* ScCuSi (space group P63mc): r²SCAN convex hull distance ΔE_hull 0.0 meV/atom, atomization energy per atom 4.89 eV atom⁻¹, DOS at the Fermi level 0.12 per eV per atom, γ_band 0.87 mJ/(mol K²), mass per unit volume 4.83 g/cc; vs observed: ScCuSi (TiNiSi type, Pnma): density = 4.81 g/cm³ (X-ray density, X-ray diffraction)